{"compound": "La1 Si1 Tc1", "space_group": "P4/nmm", "method": "r2SCAN", "conventional cell volume [Å³]": 131.9, "number of formula units Z": 2}
{"compound": "NaS (sodium disulfide)", "space_group": "P6̄m2", "method": "PBEsol", "unit cell volume (4 atoms) [Å³]": 88.76}
{"compound": "Fe1 Pt1 Rh1 V1", "space_group": "Pmmm", "method": "LAK", "remark": "doubtful", "unit cell volume (Z = 1) [Å³]": 57.53}
{"compound": "Cd3 Hg1 Se2 Te2", "space_group": "R3m", "method": "MACE-MPA-0 (machine-learned potential)", "conventional cell volume (hexagonal axes, 24 atoms) [Å³]": 804.0, "volume per atom [Å³]": 33.50}
{"compound": "Cu₃Si (tricopper silicide)", "space_group": "Pm3̄m", "method": "r2SCAN", "unit cell volume (4 atoms) [Å³]": 46.52}
{"compound": "N2 Sr1 Ti1", "space_group": "P6̄m2", "method": "PBE", "cell volume V [Å³]": 63.94, "number of atoms in the cell": 4}
{"compound": "C1 Ge2 Sn3", "space_group": "I4̄m2", "method": "r2SCAN+rVV10", "volume of the conventional unit cell [Å³]": 286.6, "number of formula units Z": 2}
{"compound": "Br2 Hg1 Pb2 S2", "space_group": "C2/m", "method": "LDA", "remark": "doubtful: it relaxed to a cell whose proportions differ from the given one's by over 8%", "unit-cell volume (14 atoms) [Å³]": 392.0}
{"compound": "CaIr2SiPb", "space_group": "I4mm", "method": "vdW-DF-cx", "conventional cell volume [Å³]": 196.3, "number of atoms in the cell": 10}
{"compound": "Co2 Cr1 Mo4 W5", "space_group": "C2/m", "method": "PBEsol", "unit-cell volume (24 atoms) [Å³]": 352.9}
{"compound": "K2YInO4", "space_group": "P2/m", "method": "r2SCAN", "unit cell volume [Å³]": 122.1, "number of atoms in the cell": 8}
{"compound": "Mn1 Ni1 Pt1 Rh1", "space_group": "Pmmm", "method": "PBEsol", "unit cell volume (4 atoms) [Å³]": 51.55}
{"compound": "F5 Mo1 Sn1", "space_group": "C2/c", "method": "r2SCAN+U", "volume of the unit cell (Z = 4) [Å³]": 425.3}
{"compound": "La13 Zn2", "space_group": "P1̄", "method": "r2SCAN", "conventional cell volume [Å³]": 522.4, "number of atoms in the cell": 15, "volume per atom [Å³]": 34.83}
{"compound": "ScAgSSe", "space_group": "R3m", "method": "SevenNet-l3i5 (machine-learned potential)", "cell volume V (hexagonal axes, Z = 3) [Å³]": 274.2}
{"compound": "Al2 As3 Ga1", "space_group": "P3m1", "method": "PBEsol", "cell volume (Z = 1) [Å³]": 137.1, "volume per atom [Å³]": 22.85}